First-principles data

Cs<sub>3</sub>TeF in #221; r2SCAN+rVV10; total moment μ<sub>tot</sub> 0.00 μB per formula unit
La<sub>4</sub>Cu<sub>3</sub>In<sub>5</sub> in #187; GGA-PBEsol; magnetic moment per formula unit 0.00 μB
PbCdF<sub>4</sub> in #123; r²SCAN; total magnetic moment 0.00 μB per formula unit
K<sub>2</sub>CuC<sub>2</sub>O<sub>6</sub> in #43; AM05; total spin moment 1.00 μB per formula unit
CdFeCr<sub>4</sub>S<sub>8</sub> in #216; GGA-PBEsol (remark: not the ground state); total magnetic moment per formula unit 15.88 μB
Fe2Co4AlGe in P4/nmm; GGA-PBEsol (remark: another spin order may be lower); magnetic moment 10.56 μB/formula unit
Eu2IrGa3 in P63/mmc; r²SCAN (remark: the magnetic order is undecided); magnetic moment 0.00 μB per formula unit
Lu<sub>2</sub>BiGaO<sub>6</sub> in #36; r²SCAN; total magnetic moment 0.00 μB per formula unit